DFT results

marcasite-type RuAs2 (Pnnm) by r2SCAN → unit cell volume (6 atoms) 101.2 Å³, volume per atom 16.86 Å³
hexagonal Cs5KAs2 (#187) by PBEsol → unit cell volume 355.8 Å³, number of formula units Z 1